With HSE06 + spin-orbit coupling, we obtain for holes in Ni4Ti2ZrAs4 (Pm) a Seebeck coefficient at 900 K (doping 1e+18 per cm³) of 3 μV/K, a Seebeck coefficient at 900 K (doping 1e+19 per cm³) of 3 μV/K, a Seebeck coefficient at 900 K (doping 1e+20 per cm³) of 7 μV/K and a Seebeck coefficient at 900 K (doping 1e+21 per cm³) of 30 μV/K.
With r2SCAN+rVV10, we obtain for In2BaAs2 (P2/m) a highest phonon frequency of 218 cm-1, a mean phonon frequency of 122 cm-1, a Debye temperature of the mean phonon frequency of 233 K, a widest phonon gap of 0 cm-1, a zero point energy of 22.6 meV/atom and an isochoric specific heat at 298 K of 0.233 J/(g K).
Calculations on Fe3B2 (P4/mbm) with PET-OMat-S (machine-learned potential) yield a volume of 8.7 Å³/atom.
Calculations on amorphous Ge0.44Se0.33Si0.23 with r2SCAN+rVV10 (remark: a learned potential made the glass) yield a density of 4.28 g/cm³.
With r2SCAN+rVV10, we obtain for HgCu2GeTeSe3 (Cm) a wavelength (dip in reflectance) of 570 nm and a reflectance (dip in reflectance) of 30 %.
With r2SCAN, we obtain for hafnium diffusing interstitially in rhombohedral AlLaO3 (R-3c) (charge state +4) (remark: In r2SCAN a form with the displaced host atom further from the guest, or the host further rearranged, lies up to 0.5 eV below the lowest compact form) a migration barrier (in all three dimensions) of 3.20 eV.
Calculations on TaZrHf2N4 (Pmm2) with BLYP (remark: doubtful: it includes the strain energy of another functional's geometry) yield an energy of formation of -1.67 eV/atom.
Calculations on NpRb2Cs3O6 (C2/m) with r2SCAN yield a mean Bader charge (Cs) of 0.82 e, a mean Bader charge (Rb) of 0.84 e, a mean Bader charge (Np) of 2.86 e and a mean Bader charge (O) of -1.17 e.
With r2SCAN+rVV10 with HSE06 band edges, we obtain for tetragonal CuAlS2 (101) with a cubic HfN (100) overlayer (remark: this method failed a lab check: a barrier's change between two metals on one substrate) an electron barrier of 1.99 eV and a hole barrier of 1.15 eV.
With r2SCAN, we obtain for Ru2Ni7La3 (R-3m) a reflectance (450 nm) of 59 %, a reflectance (550 nm) of 60 %, a reflectance (633 nm) of 61 % and a reflectance (650 nm) of 61 %.
With r2SCAN, we obtain for CuCa2P2 (C2/m) a permittivity at 633 nm (ε1) of 12 and a permittivity at 633 nm (ε2) of 6.6.
With PBEsol, we obtain for Hg2Li2PSb (R3m) (under uniaxial strain of -1.5% in the [1-100] direction, other dimensions fixed) a density of states within about 0.2 eV of the Fermi level of 0.096 states/eV per atom, an energy relative to the unstrained cell of 1.183 meV/atom and a uniaxial stress, positive in tension of -1.201 GPa.